First-principles data

[r²SCAN] Pu₂BeCaN₄ (space group Cmcm, No. 63): partial DOS of Ca 3d states at EF per eV and Ca atom = 0.021, partial DOS of Pu 6d states at EF per eV and Pu atom = 0.051, partial DOS of Pu 5f states at EF per eV and Pu atom = 0.43, partial DOS of N 2p states at EF per eV and N atom = 0.024
[r²SCAN] InZn₂Ir₂RhY₃ (space group Amm2, No. 38), 193Ir Mössbauer parameters: δIS (Ir, rel. to Ir metal) = 1.88 mm/s
[r²SCAN] Ru₃Ta (space group Pm3̄m, No. 221): computed E_gap = 0.00 eV
[r²SCAN] Ra2ReF8 (space group C2/m): Re spin moment magnitude (with SOC) = 1.43 μB, total spin magnetic moment with spin-orbit coupling = 2.94 μB per formula unit
[r2SCAN+rVV10] CuPbRbCl₄ (space group P2₁/m, No. 11): computed E_gap = 2.79 eV
[r²SCAN] amorphous Ni₀.₆₅Hf₀.₁₆N₀.₁Co₀.₀₉ (remark: a learned potential made the glass): mass per unit volume = 10.3 g cm⁻³
[r2SCAN+rVV10] InTe (space group P63/mmc) (remark: without LO-TO splitting): highest optical phonon frequency at Γ = 207 1/cm
[r2SCAN with spin–orbit coupling] Ag5Mn2F12 (space group C2/m): μ_orb of Mn (spins ∥ b) = -0.018 μB, Mn orbital moment for magnetization along [0.01 0 1] = -0.023 μB
[r²SCAN] W7TcSi2 (space group Pmma): theoretical density = 15.96 g cm⁻³, crystal binding energy relative to isolated atoms = 7.27 eV per atom, DOS(EF) = 0.423 per eV per atom
[r²SCAN] PtIr (space group R3̄m, No. 166): V/N = 14.7 Å³ per atom
[r²SCAN] TlTa(PO4)2 (space group P-3m1): EFG tensor eigenvalue Vzz for P = -5.72 ×10²¹ V/m², phosphorus electric field gradient (EFG) asymmetry parameter = 0.00
[r2SCAN+U] GaInMnO₄ (space group Imma, No. 74), at 300 K: cubic-to-harmonic force ratio in percent at classical thermal displacements = 18, 100 × τ_4ph⁻¹/τ_total⁻¹ for heat-carrying modes = 5, percentage of κ_lat carried by phonon coherences = 2
[r2SCAN+rVV10] InPSe2S2 (space group P1), at 300 K: cubic-to-harmonic force ratio in percent at classical thermal displacements = 17, 100 × τ_4ph⁻¹/τ_total⁻¹ for heat-carrying modes = 13, percentage of κ_lat carried by phonon coherences = 1
[r²SCAN] α-ruthenium tetraphosphide, neutral V_{Ru}, Ru-rich: energy of formation = 4.44 eV
[r²SCAN] RuIn₃K₃O₈ (space group R3̄m, No. 166): energy above the hull (EAH) = 21 meV atom⁻¹, crystal binding energy relative to isolated atoms = 4.27 eV per atom, theoretical density = 5.10 g cm⁻³
[r2SCAN with HSE06 band edges] PbCsAsO₄ (space group P2₁/m, No. 11), F_{O}, site 2e at 0.91 0.25 0.69, in the growth that favours it most: formation energy (charge +1, Fermi level at VBM) = -1.42 eV, formation energy (charge 0, Fermi level at VBM) = 1.57 eV, formation energy (charge -1, Fermi level at VBM) = 3.57 eV
[r2SCAN+rVV10] BiHgAs (space group Cmcm, No. 63): As NQCC (absolute value) = 20.5 MHz, position of the highest-frequency peak in the arsenic NQR spectrum = 10.6 MHz
[GGA-PBEsol] InMn₂Hf₃ (space group Cmmm, No. 65), on the lattice of Hf3Ti2In: lowest optical phonon frequency at Γ (imaginary shown as negative) = 75.59 1/cm
[r2SCAN with spin–orbit coupling] AcZn₂KF₈ (space group I4̄, No. 82): valence-band spin splitting = 1 meV, spin-splitting energy ΔE (CB) = 0.00 meV
[HSE] MgFeSe₂O₈ (space group I4̄m2, No. 119): computed E_gap = 2.51 eV
[r2SCAN+rVV10] romarchite (tin(II) oxide), dilute solid solution of ruthenium (remark: it replaces Sn; with a chemical potential of 0.0 eV for the replaced atom): solution energy E_sol (elemental solute reference) = 3.23 eV
[r²SCAN] GaIn₄P₂Sb₃ (space group R3m, No. 160), -1% biaxial strain in the (0001) plane: V/N = 29.6 Å³ per atom
[EAM (force field)] Cu₂PdFe (space group P4mm, No. 99), -2% uniaxial strain along [100]: lowest optical phonon frequency at Γ (imaginary shown as negative) = 109.1 1/cm
[r2SCAN+rVV10 with HSE06 band edges] tetragonal La₂O₂Te(103) on top of cubic Rb₂O(111): barrier height for holes going from La₂O₂Te to Rb₂O = -0.31 eV, barrier height for electrons going from Rb₂O to La₂O₂Te = -0.44 eV
[r²SCAN] magnesium silicon diphosphide (MgSiP₂) (space group Pna2₁, No. 33): rigidity modulus = 37.2 GPa, Young modulus = 96.4 GPa, Poisson ratio = 0.30, theoretical density = 2.26 g cm⁻³, bulk modulus B = 78.2 GPa, universal anisotropy index A^U = 0.26 [experimental value: MgSiP2 (chalcopyrite, I-42d): density 2.296 g/cm³ (X-ray)]
[r2SCAN+rVV10] AuPdBaSb₂ (space group P2₁/m, No. 11): ε2 at 3 eV excluding the intraband (Drude) term = 10, ε2 at 5 eV excluding the intraband (Drude) term = 7.6
[HSE] Hg₂Cs₃Br₅Cl₂ (space group I4/mmm, No. 139): computed min. direct gap = 1.82 eV, computed E_gap with SO coupling = 0.64 eV, computed direct band gap with SOC = 1.63 eV
[r²SCAN] Tc₃Nb₂Ca (space group P4/mmm, No. 123): root-mean-square Fermi speed ⟨v_F²⟩^(1/2) = 4.40 10⁵ m/s, plasma frequency ωp along a = 5.92 eV, Drude plasma frequency for E ∥ b = 5.92 eV, c-axis plasma frequency = 3.38 eV
[B1WC] YSO (space group Cm): computed Eg^dir = 3.606 eV
[r²SCAN] Y4IrAg3 (space group R-3m): bulk elastic modulus = 84 GPa
[r²SCAN] ZnSnS₂O₈ (space group R3̄, No. 148): V/N = 11.8 Å³ per atom
[r2SCAN+rVV10] cubic PbSe(100)/rhombohedral KNdS₂(101̄4): ideal work of separation = 0.834 J/m^2, minimum atom–atom distance between film and substrate = 2.89 Å, interfacial dipole shift = 0.868 eV